Crystal & Symmetry & Functional & Elastic Debye temperature [K] \\
\hline
CaYPd₆Au₄ intermetallic & Immm & MACE-MPA-0 (machine-learned potential) & 244.3 \\